Compound, Symmetry, Case, Theory, Remark, Result
polar orthorhombic hafnium oxide, "Pca2_1, #29", Ta(Hf)-Mg(Hf) associate, PBE0, -, E_bind (isolated defects minus complex) for (Mg(Hf)–Ta(Hf))⁻¹ from Mg(Hf)⁻² + Ta(Hf)⁺¹ 0.50 eV; E_bind (isolated defects minus complex) for (Mg(Hf)–Ta(Hf))⁻² from Mg(Hf)⁻² + Ta(Hf)⁰ 0.16 eV
monoclinic zirconia, -, Nb(Zr)-Cl(O) associate, r2SCAN, the host may rearrange around Cl_O(+3), E_bind (isolated defects minus complex) for (Cl(O)–Nb(Zr))⁺⁴ from Cl(O)⁺³ + Nb(Zr)⁺¹ -0.47 eV
quartz (silica), "P3_221, #154", Li(i)-C(Si) associate, HSE06, C_Si–Li_i can rearrange into a lower defect, E_bind (isolated defects minus complex) for (C(Si)–Li(i))⁺¹ from C(Si)⁰ + Li(i)⁺¹ 0.16 eV; E_bind (isolated defects minus complex) for (C(Si)–Li(i))⁰ from C(Si)⁰ + Li(i)⁰ 1.87 eV
wurtzite gallium nitride, -, Li(Ga)-Ca(Ga) associate, HSE06, -, E_bind (isolated defects minus complex) for (Ca(Ga)–Li(Ga))⁻² from Ca(Ga)⁻¹ + Li(Ga)⁻¹ 0.06 eV; E_bind (isolated defects minus complex) for (Ca(Ga)–Li(Ga))⁻³ from Ca(Ga)⁻¹ + Li(Ga)⁻² -0.94 eV
sapphire (alumina), -, v(Al)-Cl(O) associate, HSE06, Cl_O–v_Al can rearrange into a lower defect; v_Al can rearrange into a lower defect, E_bind (isolated defects minus complex) for (Cl(O)–v(Al))⁺¹ from Cl(O)⁺¹ + v(Al)⁰ 2.95 eV; E_bind (isolated defects minus complex) for (Cl(O)–v(Al))⁰ from Cl(O)⁺¹ + v(Al)⁻¹ 3.16 eV; E_bind (isolated defects minus complex) for (Cl(O)–v(Al))⁻¹ from Cl(O)⁺¹ + v(Al)⁻² 3.10 eV; E_bind (isolated defects minus complex) for (Cl(O)–v(Al))⁻² from Cl(O)⁺¹ + v(Al)⁻³ 2.92 eV
diamond cubic silicon, -, Sb(Si)-Sb(Si) associate, HSE06, -, E_bind (isolated defects minus complex) for (Sb(Si)–Sb(Si))⁺² from Sb(Si)⁺¹ + Sb(Si)⁺¹ -0.56 eV; E_bind (isolated defects minus complex) for (Sb(Si)–Sb(Si))⁺¹ from Sb(Si)⁺¹ + Sb(Si)⁺¹ + e⁻ -0.30 eV; E_bind (isolated defects minus complex) for (Sb(Si)–Sb(Si))⁰ from Sb(Si)⁺¹ + Sb(Si)⁺¹ + 2 e⁻ -0.24 eV
4H-silicon carbide, -, complex of vanadium at the silicon position and fluorine at the carbon position, r2SCAN, -, E_bind (isolated defects minus complex) for (F(C)–V(Si))⁺³ from F(C)⁺³ + V(Si)⁰ 0.73 eV; E_bind (isolated defects minus complex) for (F(C)–V(Si))⁺² from F(C)⁺¹ + V(Si)⁺¹ 1.02 eV; E_bind (isolated defects minus complex) for (F(C)–V(Si))⁰ from F(C)⁺¹ + V(Si)⁻¹ 1.54 eV; E_bind (isolated defects minus complex) for (F(C)–V(Si))⁻¹ from F(C)⁰ + V(Si)⁻¹ 1.71 eV